DFT results

- sillimanite (Al2SiO5) (Pnma, orthorhombic), (100) surface plane, terminated by 2 O, with AlSi beneath, from the bulk band edges: HSE06 surface ionization energy 10.08 eV
- (201)-oriented NdHO surface (P4/nmm, tetragonal), H3O3-terminated, with HO beneath, from the bulk band edges: HSE06 (remark: 4f levels left out) surface ionization energy 5.67 eV
- HfZrTiS6 (Cm, monoclinic), atomically thin sheet, 2-layer: r2SCAN+D3(BJ) surface ionization energy 6.51 eV
- (100)-oriented Al2S3 surface (C2/m, monoclinic), d_slab = 22.3 Å: LAK surface ionization energy 6.58 eV
- (110)-oriented columbite-type MgNb2O6 surface, O-terminated, with O and MgNb beneath, from the bulk band edges: r2SCAN surface ionization energy 7.46 eV
- (001)-oriented CsI2Br surface (Pnma, orthorhombic), d_slab = 14.5 Å: r2SCAN surface ionization energy 6.29 eV
- (10-10)-oriented La6FeGe2S14 surface (P3, trigonal), terminated by a half layer of Fe, with S beneath, from the bulk band edges: r2SCAN surface ionization energy 4.40 eV
- ScOBr, neutral V_{O} in a sheet, cell size N_atoms = 24: TASK ionization potential 5.48 eV
- (010)-oriented SrAl2SiO3N2 surface (P212121, orthorhombic), terminated by N (out of AlN), with Al (out of AlN), Sr, O, AlON, SiO, SiO, AlON, O, Sr, AlN, AlN and Sr beneath, from the bulk band edges: HSE06 surface ionization energy 6.41 eV
- (10-14)-oriented Al2(SeO4)3 surface (R-3, rhombohedral), O-terminated, with O and AlO beneath, from the bulk band edges: HSE06 surface ionization energy 9.52 eV
- (001)-oriented Cu(NH3)2Br surface (C2/c, monoclinic), H-terminated, with a half layer of Cu and NH beneath, from the bulk band edges: HSE06 surface ionization energy 4.47 eV
- (102)-oriented ordered AgIn0.5Al0.5Se2 surface (I-4, tetragonal), Se-terminated, with Ag2InAlSe2 beneath, from the bulk band edges: HSE06 surface ionization energy 6.23 eV
- rhodonite (MnSiO3) (P-1), (1-11) surface, ending in O (out of MnO2) over Mn (out of MnSiO2), O (out of MnO), Mn (out of MnO), SiO2 (out of MnSiO2), O, MnO (out of MnO2) and MnSiO, from the bulk band edges: HSE06 surface ionization energy 6.42 eV
- (101)-oriented scheelite-type KReO4 surface, K-terminated, with O beneath, from the bulk band edges: r2SCAN surface ionization energy 6.97 eV
- (11-1)-oriented beta-Ni2P2O7 surface, terminated by 2 O, with P beneath, from the bulk band edges: HSE06 surface ionization energy 10.27 eV
- (11-20)-oriented Tl3AsSe3 surface (R3m, rhombohedral), d_slab = 14.7 Å: r2SCAN surface ionization energy 4.80 eV
- MnMoN2 (P63/mmc), (0001) surface: r2SCAN surface ionization energy 3.23 eV
- (100)-oriented Ba4WN4Cl2 surface (P21/m, monoclinic), terminated by a half layer of Ba, with N beneath, from the bulk band edges: r2SCAN+rVV10 surface ionization energy 2.92 eV
- BSe (Fmm2, orthorhombic), atomically thin sheet, number of layers: 1: HISS surface ionization energy 6.43 eV
- (10-11)-oriented Ba6Ni5O15 surface (R32, rhombohedral), O-terminated, with BaNi beneath, from the bulk band edges: r2SCAN+U surface ionization energy 4.26 eV
- (100)-oriented cubic HfP2O7 surface (Pa-3, cubic), O-terminated, with P beneath, from the bulk band edges: HSE06 surface ionization energy 10.92 eV
- (100)-oriented K3Os(SO2)(CN)4·H2O surface (P-1, triclinic), terminated by a half layer of K, with H beneath, from the bulk band edges: HSE06 surface ionization energy 5.14 eV
- Zr3SnO8 (P-43m), (211) surface, ending in half a plane of O over O, ZrSnO (out of ZrSnO2) and 2 Zr, from the bulk band edges: HSE06 surface ionization energy 8.70 eV
- (010)-oriented ordered Mg0.5Cd0.5O surface (Pmmn, orthorhombic), d_slab = 9.0 Å: MS0 surface ionization energy 5.02 eV